Task: estimate the PBEsol result for NiSiTe in F-43m.
Answer: net magnetic moment 0.00 μB/formula unit

Q: What does r2SCAN give for BaAu2SnSe4 in I222, #23?
A: The magnetic moment per formula unit is 0.00 μB.

Task: estimate the PBE+U result for Mn4FeVO8 in C2/m, #12 (remark: another spin order may be lower).
Answer: total spin moment 4.00 μB/formula unit

Q: What does r2SCAN+rVV10 give for KBa2CrTe5 in Amm2, #38 (remark: the magnetic order is undecided)?
A: The total spin moment is 0.00 μB/formula unit.

Task: estimate the r2SCAN result for KNiSnS3 in P2_1/m, #11.
Answer: magnetic moment 0.00 μB per formula unit

Q: What does r2SCAN give for Ca2HgGa in P2_1/m, #11?
A: The net moment is 0.00 μB per formula unit.

Task: estimate the r2SCAN+U result for CaNiO2 in R-3m.
Answer: magnetic moment 0.00 μB/formula unit

Task: estimate the r2SCAN result for TiFe2Co3 in Cmmm, #65.
Answer: net magnetic moment per formula unit 10.6 μB

Task: estimate the PBE result for α-HoSF (remark: 4f moments left out).
Answer: magnetic moment 0.00 μB per formula unit

Q: What does r2SCAN+D4 give for CdZn(OH)4 in Pm, #6?
A: The magnetic moment is 0.00 μB per formula unit.

Task: estimate the r2SCAN+U result for NiNb2O6 in Pbcn (remark: the magnetic order is undecided).
Answer: net moment 2.00 μB/formula unit

Task: estimate the r2SCAN result for Cs3KBr4 in I-43m, #217.
Answer: magnetic moment per formula unit 0.00 μB

Task: estimate the PBEsol result for Ca2Mn2Ge2C in C2/m, #12 (remark: another spin order may be lower).
Answer: net moment per formula unit 2.29 μB

Task: estimate the r2SCAN result for Ba2La2Cu2Ti2O11 in P4/mmm, #123.
Answer: magnetic moment per formula unit 0.00 μB

Q: What does r2SCAN give for CaY3Ge3 in R3c, #161?
A: The magnetic moment is 0.00 μB per formula unit.

Task: estimate the r2SCAN result for Cu2CdSnSeS3 in Cm.
Answer: total spin moment per formula unit 0.00 μB